Calculated properties

| formula | space group | theory | result |
|---|---|---|---|
| C2/c Y2GeO5(110) on P42/mnm SnO2(100), fit 2 | - | r2SCAN+rVV10 | work of separation 1.63 J m⁻²; closest atomic contact across the interface 1.85 angstrom; interface dipole potential step ΔV -0.783 eV |
| B4HoRu | Pbam, #55 | DFT-r2SCAN | minimum B–B interatomic distance 1.71 angstrom; minimum ruthenium–boron bond distance d_min 2.24 angstrom; minimum holmium–boron bond distance d_min 2.63 angstrom |